DFT results

Compound  Symmetry  Functional  Result
Li3Nb4VO12  P1  r2SCAN+U  conventional cell volume (20 atoms) 214.8 Å³; volume per atom 10.74 Å³
Ta2Si  I4/mcm  GGA-PBEsol  cell volume V 190.4 Å³; number of atoms in the cell 12
KNi2As2  I4/mmm  r²SCAN  unit cell volume 201.0 Å³; number of formula units Z 2
GaB2  P6/mmm  GGA-PBEsol  unit cell volume 27.79 Å³; number of atoms in the cell 3
K2BiScTe4  P2/m  r²SCAN  unit-cell volume 280.2 Å³; number of atoms in the cell 8; volume per atom 35.02 Å³
La3RuPd2  Cmmm  r²SCAN  unit-cell volume (24 atoms) 572.6 Å³
NdCr4C4  P42/nmc  GGA-PBE  volume of the unit cell (18 atoms) 181.4 Å³; volume per atom 10.08 Å³
CsSrPS4  P21/m  r2SCAN+rVV10  unit cell volume 387.7 Å³; number of atoms in the cell 14
CaSrSn2O6  Fm-3m  GGA-PBE  conventional cell volume 542.8 Å³; number of formula units Z 4; volume per atom 13.57 Å³
ZnPtO3  R3c  r²SCAN  cell volume V (hexagonal axes, Z = 6) 317.4 Å³
Ba2Sb  I4/mmm  r2SCAN+rVV10  volume of the unit cell 511.1 Å³; number of atoms in the cell 12; volume per atom 42.59 Å³
GeSi3  Pmm2  r²SCAN  cell volume 248.9 Å³; number of formula units Z 3